DFT results

Q: What does r2SCAN give for Ca5PtAu2 intermetallic [Pbam]?
A: The cell volume per atom is 27.4 A^3/atom.

Q: What does r2SCAN give for Ag8Mg3Ga4NbF28 [P1]?
A: The cell volume per atom is 13.1 A^3/atom.